Computed values

## AuSn on BeTe(110)
r2SCAN with HSE06 band edges results
remark: this method failed its lab check
Schottky barrier height for electrons: 1.82 eV
Schottky barrier height for holes: 0.59 eV

## monoclinic Co4Al5Si (space group C2/m)
r2SCAN meta-GGA results
partial DOS of Co 3d states at E_F per eV and Co atom: 0.82
partial DOS of Al 3p states at E_F per eV and Al atom: 0.27
partial DOS of Si 3p states at E_F per eV and Si atom: 0.24

## orthorhombic Ag3PSe4 (space group Pmn2_1), V_{Ag}×, site 4b at 0.2 0.28 0.38, Ag-rich
r2SCAN meta-GGA results
formation energy of the unrelaxed defect: 0.79 eV

## triclinic Ag2PdSnF8 (space group P-1), hole transport
r2SCAN+SOC results
remark: The undoped crystal's own electrons and holes change the coefficient by 10 μV/K or more up to 10¹⁸ per cm³ at 900 K, and the second set's often at heavier doping and lower temperature too. Those values hang on the gap, and on giving electrons and holes the same relaxation time. r2SCAN usually makes a gap too narrow. HSE06 gives these bands a gap of 2.94 eV; The holes are so heavy that they may hop rather than move in bands, which the calculation assumes
maximum power factor divided by relaxation time at 300 K: 17 ×10¹⁰ W/(m K² s)
maximum power factor divided by relaxation time at 600 K: 21 ×10¹⁰ W/(m K² s)
maximum power factor divided by relaxation time at 900 K: 20 ×10¹⁰ W/(m K² s)

## monoclinic Na3Mn2SbO6 (space group C2/m), V_{Mn}×, 48-atom cell
vdW-DF2 results
total spin moment m_s of the cell: 2.999 μB
maximum site-projected spin moment: 4.386 μB

## orthorhombic Ta5Ru (space group Cmmm), +4.5% uniaxial strain along [100], other dimensions held
r2SCAN meta-GGA results
lowest zone-center optical phonon frequency (negative if imaginary): 98.58 cm^-1

## CdP4 (space group P21/c)
HISS results
calculated band gap: 1.27 eV
lab value: band gap = 1.0 eV (monoclinic)

## WAsO4 (space group P1)
r2SCAN+rVV10 results
net magnetization: 0.00 Bohr magnetons per atom

## MoTe2(001) (P2_1/m) deposited on ZrSiO4(100) (I4_1/amd)
r2SCAN+rVV10 with HSE06 band edges results
remark: this method failed a lab check: a barrier's change between two metals on one substrate
Schottky barrier height for electrons: 2.20 eV
Schottky barrier height for holes: 4.29 eV

## Remeika phase Pr3Co4Sn13
r2SCAN meta-GGA results
average atomic basin volume of praseodymium from Bader analysis: 21.1 Å^3
average atomic basin volume of cobalt from Bader analysis: 15.3 Å^3
average atomic basin volume of tin from Bader analysis: 24.5 Å^3

## tetragonal MnNi2 (space group I4_1/amd)
r2SCAN meta-GGA results
atomic volume: 11.5 Å³/atom

## CrP2 (space group C2/m)
r2SCAN meta-GGA results
density ρ: 5.03 g/cm³
energy above the convex hull of competing phases: 82 meV per atom
cohesive energy: 3.77 eV/atom
DOS at the Fermi level: 0.20 per eV per atom

## bertrandite Be4Si2O7(OH)2
r2SCAN meta-GGA results
max. phonon frequency: 3734 cm^-1
ω_LO,max at Γ: 3734 cm^-1
mean phonon frequency: 717 cm^-1
first-moment Debye temperature: 1376 K
largest frequency gap in the phonon band structure: 2460 cm^-1
zero-point energy (ZPE): 133.4 meV per atom

## monoclinic CsLaGeSe4 (space group P2_1)
r2SCAN+rVV10 shifted to the HSE06 gap results
long-wavelength index of refraction: 2.35
clamped-ion dielectric permittivity ε(∞): 5.51
real part of the complex refractive index at 589 nm: 2.51
birefringence Δn at long wavelengths: 0.104
optical anisotropy Δn (589 nm): 0.150
direct absorption onset at α = 1 μm⁻¹: 2.82 eV

## rhombohedral Zr6CN3 (space group R3)
r2SCAN meta-GGA results
principal component of the electric field gradient at the carbon site: 0.06 ×10²¹ V/m²
asymmetry parameter of the electric field gradient at C: 0.00

## Cu2ZnGe0.125Sn0.875S4 (space group I-42m), random alloy
HSE06 hybrid DFT results
calculated band gap: 1.21 eV